Simulation summary

## Y6NiRh intermetallic in Pmc2_1
r²SCAN results
convex hull distance ΔE_hull: 4 meV per atom
cohesive energy: 4.71 eV/atom
total DOS at the Fermi energy: 0.94 per eV per atom
γ_bare: 17.68 mJ/(mol K²)
density: 5.34 g cm⁻³

## Ta3ReRu in P4/mmm
r²SCAN results
convex hull distance ΔE_hull: 56 meV per atom
cohesive energy: 7.91 eV/atom
total DOS at the Fermi energy: 0.57 per eV per atom
γ_bare: 6.70 mJ/(mol K²)
density: 16.85 g cm⁻³
spin-orbit-corrected formation energy per atom: -0.375 eV/atom

## Ta3V8Pt in R3m
r²SCAN results
convex hull distance ΔE_hull: 86 meV per atom
cohesive energy: 5.76 eV/atom
total DOS at the Fermi energy: 0.88 per eV per atom
γ_bare: 24.8 mJ/(mol K²)
density: 10.86 g cm⁻³
spin-orbit-corrected formation energy per atom: -0.184 eV/atom

## Cs3YTh2Se6 in C2/m
r²SCAN+rVV10 results
convex hull distance ΔE_hull: 27 meV per atom
cohesive energy: 4.83 eV/atom
total DOS at the Fermi energy: 0.51 per eV per atom
γ_bare: 14.5 mJ/(mol K²)
density: 6.02 g cm⁻³
spin-orbit-corrected formation energy per atom: -1.860 eV/atom

## Ca4Al3Ge (calcium aluminum germanide) in Pmm2
r²SCAN results
convex hull distance ΔE_hull: 80 meV per atom
cohesive energy: 3.27 eV/atom
total DOS at the Fermi energy: 0.57 per eV per atom
γ_bare: 10.88 mJ/(mol K²)
density: 2.37 g cm⁻³

## KV2(P2O7)2 in P-1
r²SCAN+U results
convex hull distance ΔE_hull: 0.0 meV per atom
total DOS at the Fermi energy: 0.13 per eV per atom
γ_bare: 6.3 mJ/(mol K²)
density: 2.87 g cm⁻³

## Ir2Al8Ge (iridium aluminum germanide) in C2/m
r²SCAN results
convex hull distance ΔE_hull: 72 meV per atom
cohesive energy: 4.74 eV/atom
total DOS at the Fermi energy: 0.24 per eV per atom
γ_bare: 6.4 mJ/(mol K²)
density: 6.54 g cm⁻³
spin-orbit-corrected formation energy per atom: -0.478 eV/atom

## Mg2CuAuSb2 (magnesium copper gold antimonide) in Pm
r²SCAN results
convex hull distance ΔE_hull: 4 meV per atom
cohesive energy: 3.04 eV/atom
total DOS at the Fermi energy: 0.09 per eV per atom
γ_bare: 1.20 mJ/(mol K²)
density: 7.20 g cm⁻³
spin-orbit-corrected formation energy per atom: -0.413 eV/atom

## Sr2Au4AlSn3 intermetallic in P-4m2
r²SCAN results
convex hull distance ΔE_hull: 23 meV per atom
cohesive energy: 3.67 eV/atom
total DOS at the Fermi energy: 0.37 per eV per atom
γ_bare: 8.8 mJ/(mol K²)
density: 9.33 g cm⁻³
spin-orbit-corrected formation energy per atom: -0.621 eV/atom

## Nb6MnRu5 in Immm
r²SCAN results
convex hull distance ΔE_hull: 93 meV per atom
cohesive energy: 6.31 eV/atom
total DOS at the Fermi energy: 0.79 per eV per atom
γ_bare: 22.4 mJ/(mol K²)
density: 9.89 g cm⁻³

## Ti6FeGe2 (titanium iron germanide) in P-62m
r²SCAN results
convex hull distance ΔE_hull: 47 meV per atom
cohesive energy: 4.95 eV/atom
total DOS at the Fermi energy: 0.77 per eV per atom
γ_bare: 16.29 mJ/(mol K²)
density: 5.77 g cm⁻³

## La2Ni4ZnSi3 (lanthanum nickel zinc silicide) in P-4m2
r²SCAN results
convex hull distance ΔE_hull: 6 meV per atom
cohesive energy: 4.88 eV/atom
total DOS at the Fermi energy: 0.55 per eV per atom
γ_bare: 13.0 mJ/(mol K²)
density: 6.75 g cm⁻³

## V3PtC (vanadium platinum carbide) in Imma
r²SCAN results
convex hull distance ΔE_hull: 65 meV per atom
cohesive energy: 6.01 eV/atom
total DOS at the Fermi energy: 0.35 per eV per atom
γ_bare: 4.15 mJ/(mol K²)
density: 9.60 g cm⁻³
spin-orbit-corrected formation energy per atom: -0.549 eV/atom

## Sr2Pd3AgBi4 intermetallic in P-4m2
r²SCAN+rVV10 results
convex hull distance ΔE_hull: 26 meV per atom
cohesive energy: 3.63 eV/atom
total DOS at the Fermi energy: 0.38 per eV per atom
γ_bare: 9.0 mJ/(mol K²)
density: 9.30 g cm⁻³
spin-orbit-corrected formation energy per atom: -0.530 eV/atom

## SrLaI4 (strontium lanthanum iodide) in C2/c
r²SCAN+rVV10 results
convex hull distance ΔE_hull: 0.0 meV per atom
cohesive energy: 3.80 eV/atom
total DOS at the Fermi energy: 0.003 per eV per atom
γ_bare: 0.036 mJ/(mol K²)
density: 5.24 g cm⁻³
spin-orbit-corrected formation energy per atom: -1.781 eV/atom

## Ir8In intermetallic in I4/mmm
r²SCAN results
convex hull distance ΔE_hull: 121 meV per atom
cohesive energy: 6.53 eV/atom
total DOS at the Fermi energy: 1.11 per eV per atom
γ_bare: 23.49 mJ/(mol K²)
density: 20.59 g cm⁻³
spin-orbit-corrected formation energy per atom: 0.064 eV/atom

## YNi3Si2 (yttrium nickel silicide) in C2/m
r²SCAN results
convex hull distance ΔE_hull: 0.0 meV per atom
cohesive energy: 5.34 eV/atom
total DOS at the Fermi energy: 0.47 per eV per atom
γ_bare: 6.66 mJ/(mol K²)
density: 6.39 g cm⁻³

## NdZnTl intermetallic in P6_3/mmc
r²SCAN results
remark: 4f levels left out
convex hull distance ΔE_hull: 43 meV per atom
total DOS at the Fermi energy: 0.40 per eV per atom
γ_bare: 2.85 mJ/(mol K²)
density: 9.28 g cm⁻³
spin-orbit-corrected formation energy per atom: -0.468 eV/atom

## RbBaCu2F8 (rubidium barium copper fluoride) in I-4
r²SCAN results
convex hull distance ΔE_hull: 109 meV per atom
cohesive energy: 4.00 eV/atom
total DOS at the Fermi energy: 0.41 per eV per atom
γ_bare: 11.5 mJ/(mol K²)
density: 4.56 g cm⁻³

## Rh2PdCu9 intermetallic in P4/mmm
r²SCAN results
convex hull distance ΔE_hull: 32 meV per atom
cohesive energy: 4.17 eV/atom
total DOS at the Fermi energy: 0.73 per eV per atom
γ_bare: 20.5 mJ/(mol K²)
density: 10.01 g cm⁻³

## La2NiAl4Ge2 in I4/mmm
r²SCAN results
convex hull distance ΔE_hull: 46 meV per atom
cohesive energy: 4.52 eV/atom
total DOS at the Fermi energy: 0.43 per eV per atom
γ_bare: 9.27 mJ/(mol K²)
density: 5.41 g cm⁻³

## Sc5Pd2Al4 intermetallic in Pbam
r²SCAN results
convex hull distance ΔE_hull: 3 meV per atom
cohesive energy: 4.57 eV/atom
total DOS at the Fermi energy: 0.60 per eV per atom
γ_bare: 15.5 mJ/(mol K²)
density: 4.37 g cm⁻³

## MgRhSn intermetallic in P4/nmm
r²SCAN results
convex hull distance ΔE_hull: 10 meV per atom
cohesive energy: 3.98 eV/atom
total DOS at the Fermi energy: 0.56 per eV per atom
γ_bare: 3.96 mJ/(mol K²)
density: 6.99 g cm⁻³
spin-orbit-corrected formation energy per atom: -0.503 eV/atom

## LiGdSn intermetallic in P6_3mc
r²SCAN results
convex hull distance ΔE_hull: 0.0 meV per atom
cohesive energy: 3.68 eV/atom
total DOS at the Fermi energy: 0.13 per eV per atom
γ_bare: 0.93 mJ/(mol K²)
density: 6.58 g cm⁻³
spin-orbit-corrected formation energy per atom: -0.729 eV/atom